Computed values

AgIn<sub>2</sub>Sc (No. 123); r2SCAN, harmonic, at constant volume; C<sub>v</sub> (r2SCAN, harmonic, T = 298 K) 96.8 J/(mol K)
AgIn(SeO4)2 (C2/m); DFT-r2SCAN; C<sub>v</sub>(50 K) 61 J/(mol K); C<sub>v</sub>(100 K) 119 J/(mol K); C<sub>v</sub>(200 K) 186 J/(mol K); C<sub>v</sub>(298 K) 224 J/(mol K); C<sub>v</sub>(600 K) 272 J/(mol K); C<sub>v</sub>(1000 K) 289 J/(mol K)
FeNi<sub>14</sub>Ta (No. 123); DFT-r2SCAN; E<sub>hull</sub> 48 meV/atom; energy of cohesion 4.93 eV per atom; N(E<sub>F</sub>) 1.14 per eV per atom; bare electronic specific heat coefficient γ 43.0 mJ/(mol K²); volumetric mass density 9.97 g/cm3; formation enthalpy with spin-orbit coupling -0.073 eV per atom
AuIn<sub>4</sub>Ir<sub>2</sub> (No. 166); DFT-r2SCAN; E<sub>hull</sub> 61 meV/atom; energy of cohesion 4.10 eV per atom; N(E<sub>F</sub>) 0.44 per eV per atom; bare electronic specific heat coefficient γ 7.28 mJ/(mol K²); volumetric mass density 11.51 g/cm3; formation enthalpy with spin-orbit coupling -0.201 eV per atom
B<sub>2</sub>Co<sub>3</sub>Ho (No. 191), under uniaxial strain of +1.5% in the [11-20] direction; PBEsol+DMFT; electronic specific heat coefficient 8.964 mJ/(mol K²)
Al<sub>8</sub>Cr<sub>4</sub>Dy (No. 139); DFT-r2SCAN; E<sub>hull</sub> 0.0 meV/atom; N(E<sub>F</sub>) 0.28 per eV per atom; bare electronic specific heat coefficient γ 8.6 mJ/(mol K²); volumetric mass density 4.63 g/cm3; total moment (4f moments not included) 0.00 μB per formula unit
Rh<sub>4</sub>ScY (No. 216); DFT-r2SCAN; E<sub>hull</sub> 35 meV/atom; energy of cohesion 5.73 eV per atom; N(E<sub>F</sub>) 0.51 per eV per atom; bare electronic specific heat coefficient γ 7.20 mJ/(mol K²); volumetric mass density 8.94 g/cm3
Ag<sub>2</sub>GaS<sub>4</sub>Zn (No. 82); DFT-r2SCAN; E<sub>hull</sub> 68 meV/atom; energy of cohesion 3.25 eV per atom; N(E<sub>F</sub>) 0.70 per eV per atom; bare electronic specific heat coefficient γ 13.20 mJ/(mol K²); volumetric mass density 4.67 g/cm3